crystal & space group & system & functional & remark & result \\
\hline
RbInS2 & C2/c & (111) surface, ending in In over 2 Rb & r²SCAN+rVV10 & - & surface relaxation Δz of the outer In atoms (relative to the slab center, outward positive) -0.50 Å \\
AuLaS$_2$ & Pnnm, No. 58 & - & r²SCAN+rVV10 & - & rate of change of the band gap with pressure -66.9 meV/GPa; computed dE_g/d ln V 3.54 eV; computed logarithmic volume derivative of the minimum direct bandgap 2.84 eV; bulk modulus 53.0 GPa \\
Cu$_3$Mg$_2$Y & P6$_3$/mmc, No. 194 & - & r2SCAN & - & DOS at E$_F$ 0.50 per eV per atom \\
TiSi$_2$(111) [Fddd] on cubic KMgF$_3$(100) & - & - & r²SCAN+rVV10 & this method failed a lab check: work of separation & interfacial work of separation 0.317 J/m² \\
AsNi$_5$Te$_2$ & - & Bi$_{As}$ in a sheet, 1 of 4 replaced & HSE06 & - & computed E$_{LUMO}$ − E$_{HOMO}$ 0.000 eV \\
amorphous C87N7Si6 at 2.672 g/cm³ & - & - & r²SCAN+rVV10 & a learned potential made the glass & tensile modulus 374.642 GPa; average atomic coordination 3.317; average bond length d$_{avg}$ 1.516 Å; formation energy relative to the pure elements 0.483 eV per atom; scalar pressure 3.603 GPa \\
Au3In2Sn2 & C2/m & - & r2SCAN & - & mean atomic volume 23.7 Å³ per atom \\
SSe$_2$Sr$_3$ & P$\bar{3}$m1, No. 164 & under uniaxial strain of +1% in the [1$\bar{1}$00] direction & HISS & - & lowest zone-center optical phonon frequency (negative if imaginary) 78.95 1/cm \\
GaPSZn & R3m, No. 160 & - & HSE06 & - & lattice thermal conductivity (LTC) along the highest-LTC direction, HSE06-BTE, 300 K 33.54 W/mK \\
GeTeCl2 & Pnna & - & r²SCAN+rVV10 & - & electric field gradient V$_{zz}$ at Cl 23.9 ×10²¹ V/m²; Cl quadrupolar asymmetry parameter η$_Q$ 0.09; magnitude of the Cl quadrupole coupling constant 47.2 MHz; position of the highest-frequency peak in the chlorine NQR spectrum 23.6 MHz \\
HfRh$_2$Y & P4/mmm, No. 123 & - & r2SCAN & - & N(E$_F$) including spin-orbit coupling 0.66 per eV per atom; SOC-corrected cohesive energy 6.06 eV per atom \\
Ta3VC2Si2 & Pm & - & SOGGA & - & mean atomic volume 13.0 Å³ per atom \\
CuNi$_2$O$_6$Te & P1, No. 1 & - & r²SCAN+U & - & enthalpy of formation -1.14 eV per atom \\
AsBaO$_6$Sb & P312, No. 149 & under 8 GPa pressure & PBEsol & without LO-TO splitting & highest Γ-point phonon frequency 716 1/cm \\
InNaSn$_2$ & P2$_1$2$_1$2$_1$, No. 19 & - & r²SCANh & - & computed direct band gap 0.95 eV; volumetric mass density 5.25 g/cm^3; formation energy with respect to competing phases 1 meV per atom \\
BaPt2O4 & P-1 & - & r2SCAN & - & bulk modulus K 119 GPa \\